crystal  functional  largest clamped Pockels coefficient r [pm/V]  largest clamped n³r [pm/V]  clamped n³r over the permittivity along the field in the best direction [pm/V]
half-Heusler ZrPtSn  at 0 K, r2SCAN+rVV10  0.18  10.9  0.562